{"formula": "W₅Rh", "sg": "P4/mmm, no. 123", "xc": "PBEsol", "E_form [eV per atom]": 0.1}
{"formula": "SrCdIn", "sg": "C2/m, no. 12", "xc": "SG4", "remark": "doubtful: it includes the strain energy of another functional's geometry", "E_form [eV per atom]": -0.4}
{"formula": "V2Cr3", "sg": "I4/mmm", "xc": "MACE-MPA-0 (machine-learned potential)", "E_form [eV per atom]": -0.1}
{"formula": "Al₀.₅₁₁In₀.₄₈₉Sb", "sg": "F4̄3m, no. 216", "case": "substitutionally disordered alloy", "xc": "r²SCAN+rVV10", "E_form [eV per atom]": -0.2}
{"formula": "CuAl₂Br₈", "sg": "C2/m, no. 12", "xc": "r²SCAN+rVV10", "E_form [eV per atom]": -1.0}
{"formula": "L12 TiPt₃", "sg": "Pm3̄m, no. 221", "xc": "r²SCAN+SOC", "E_form [eV per atom]": -0.9}
{"formula": "Hg4BrCl5I2", "sg": "Fmm2", "xc": "HSE06+D3(BJ)", "remark": "doubtful: it relaxed to a cell whose proportions differ from the given one's by over 8%", "E_form [eV per atom]": -0.7}
{"formula": "KZnSb", "sg": "P4/nmm, no. 129", "xc": "LDA", "E_form [eV per atom]": -0.4}
{"formula": "TiNiPt₂AlGa", "sg": "Pmm2, no. 25", "case": "superlattice with 1/1 periodicity", "xc": "r2SCAN", "E_form [eV per atom]": -0.7}
{"formula": "MgB₂Te₄", "sg": "I4/m, no. 87", "xc": "PBEsol", "E_form [eV per atom]": 0.1}
{"formula": "BaMgIn₃", "sg": "I4̄m2, no. 119", "xc": "HSE06", "E_form [eV per atom]": -0.4}
{"formula": "Ti₈GaC₄", "sg": "I4/m, no. 87", "xc": "r2SCAN", "E_form [eV per atom]": -0.8}
{"formula": "MgCdZn₄S₆", "sg": "Cm, no. 8", "xc": "HSE06", "E_form [eV per atom]": -1.0}
{"formula": "Sr₆Co₅O₁₅", "sg": "C2, no. 5", "xc": "r²SCAN+U", "E_form [eV per atom]": -2.1}
{"formula": "WReS₃Se", "sg": "Cm, no. 8", "xc": "MS-PBEl", "remark": "doubtful: it includes the strain energy of another functional's geometry", "E_form [eV per atom]": -0.4}
{"formula": "Yb₃Zn₁₁", "sg": "Immm, no. 71", "xc": "r2SCAN", "E_form [eV per atom]": -0.3}
{"formula": "Fr₂TeSe₈", "sg": "P1̄, no. 2", "xc": "r²SCAN+rVV10", "E_form [eV per atom]": -0.4}
{"formula": "BaPd₂Al₃", "sg": "P6/mmm, no. 191", "xc": "HSE06", "remark": "doubtful: it includes the strain energy of another functional's geometry", "E_form [eV per atom]": -0.7}
{"formula": "BaOs(PO₄)₂", "sg": "C2/m, no. 12", "xc": "r2SCAN", "E_form [eV per atom]": -2.3}
{"formula": "Ce3ReN6", "sg": "Cmc21", "xc": "r2SCAN", "E_form [eV per atom]": -1.3}
{"formula": "Sr₄BiP₂", "sg": "I4̄2d, no. 122", "xc": "SG4", "remark": "doubtful: it includes the strain energy of another functional's geometry", "E_form [eV per atom]": -0.9}
{"formula": "(C₈H₁₂N₂)(C₂H₂O₄)", "sg": "P1̄, no. 2", "xc": "r²SCAN+rVV10", "E_form [eV per atom]": -0.4}
{"formula": "AgGaSnSe4", "sg": "I-4", "xc": "r²SCAN+rVV10", "E_form [eV per atom]": -0.5}
{"formula": "La₃AcH₈", "sg": "Pm3̄m, no. 221", "xc": "r2SCAN", "E_form [eV per atom]": -0.7}